Calculated properties

Task: estimate the r²SCAN result for the (11-20) surface of ScCuIn (P63/mmc) (6.7 Å film).
Answer: WF 4.3 eV

Task: estimate the r²SCAN result for MgFe6P4 (#187).
Answer: density of electronic states at ε_F 0.44 per eV per atom

Task: estimate the r2SCAN + spin-orbit coupling result for holes in Sr5Ge2N6 (#15).
Answer: thermoelectric power at 600 K and a carrier density of 1e+18 cm⁻³ 685 uV/K, thermoelectric power at 600 K and a carrier density of 1e+19 cm⁻³ 487 uV/K, thermoelectric power at 600 K and a carrier density of 1e+20 cm⁻³ 290 uV/K and thermoelectric power at 600 K and a carrier density of 1e+21 cm⁻³ 110 uV/K

Task: estimate the r²SCAN result for NiPdPtAl (I-4m2).
Answer: J_s 0.12 T and spin polarization at the Fermi level -40 %

Task: estimate the GGA-PBEsol result for hafnium germanate (HfGeO4) (#59).
Answer: conduction-band effective mass 0.27 m_e

Task: estimate the HSE result for Cu2MgSiSe2S2 (#5).
Answer: mean atomic volume 20 Å^3/atom

Task: estimate the r2SCAN+rVV10 result for CH3NH3InI3 (#6).
Answer: density of electronic states at ε_F 0.086 per eV per atom

Task: estimate the HSE result for CsRbBr2F2 (#107).
Answer: calculated smallest direct gap 3.887 eV

Q: What does r²SCAN give for Y4ScAl2 (#166)?
A: The electron occupation of the 4d subshell per yttrium atom is 2.1, the occupied Y 4d band center relative to the Fermi level is -1.28 eV, the electron occupation of the 3d subshell per scandium atom is 1.7, the occupied Sc 3d band center relative to the Fermi level is -1.02 eV, the electron occupation of the 3p subshell per aluminum atom is 2.6 and the occupied Al 3p band center relative to the Fermi level is -1.70 eV.

Task: estimate the HSE result for Bi substituting for Ta in a-Ta2O5 (remark: this method failed its lab check; a learned potential made the glass; the carrier often lies away from the defect).
Answer: σ of ε(+1/0) − E_VBM over sites 0.65 eV, σ of ε(+1/-1) − E_VBM over sites 0.38 eV and σ of ε(+1/-2) − E_VBM over sites 0.30 eV

Q: What does r2SCAN with HSE06 band edges give for a Cu vacancy in Cu2HgSnSeS3 (#8) (in the growth environment that most promotes this defect)?
A: The defect formation enthalpy with the Fermi energy at midgap is 0.55 eV.

Task: estimate the MACE-MPA-0 (machine-learned potential) result for La6BiSbS6 (#8).
Answer: Hill-averaged shear modulus G_H 19.28 GPa, Young's modulus (Voigt–Reuss–Hill average) 49.97 GPa, isotropic Poisson ratio (VRH) 0.295, longitudinal acoustic velocity (polycrystalline average) 3.735 km s⁻¹, aggregate shear-wave velocity V_S 2.013 km s⁻¹ and Debye temperature (elastic) 206.9 K

Q: What does r2SCAN+rVV10 and r2SCAN give for Ba3Sr3Sb4As2 (#189) (remark: signs depend on the cell's orientation)?
A: The piezoelectric stress coefficient e11 is -0.08 C m⁻².

Q: What does GGA-PBEsol give for Ni4MnGe3 (Im-3m) (remark: not the ground state)?
A: The c44 is 73.22 GPa, the largest atomic spin magnetic moment is 3.337 μB and the isotropic Poisson ratio (VRH) is 0.401.

Task: estimate the r2SCAN+rVV10 result for Cs2AgAlAs2 (Ibam).
Answer: hole effective mass along the c axis 0.49 m_e, hole effective mass along a 0.69 m_e and effective mass of holes in the b direction 4.6 m_e

Q: What does r2SCAN with HSE06 band edges give for In substituting for Si in MgSi2B12 (#62) (multiplicity 4, Wyckoff letter c, fractional position 0.08, 0.25, 0.87) (remark: further charges may be stable)?
A: The E_ZPL (hole capture, initial charge -1) is 1.49 eV, the d_FC (hole capture, initial charge state -1) is 0.28 eV, the ⟨ħω⟩ (h⁺ capture, initial q = -1) is 69 meV, the lower bound on the electron–phonon coupling strength (Huang–Rhys S) for hole capture at defect charge -1 is 4.1, the classical barrier for nonradiative hole capture in charge state -1 is 1.29 eV and the luminescence peak if a centre of charge -1 captures a hole radiatively is 1.20 eV.